First-principles data

r2SCAN+rVV10 run on RhNiCuAl3 (P4mm) finished: volume of the unit cell = 75.30 Å³, number of atoms in the cell = 6
OFR2 run on As3 I1 O4 (P4/mmm) finished: volume of the unit cell = 117.2 Å³, number of atoms in the cell = 8
r²SCAN run on kesterite Cu2ZnSiS4 (I-4) finished: volume of the unit cell (Z = 2) = 286.6 Å³
r2SCAN+D3(BJ) run on TiRh4Zn2Al (P4/mmm) finished: volume of the unit cell = 106.3 Å³, number of atoms in the cell = 8, volume per atom = 13.29 Å³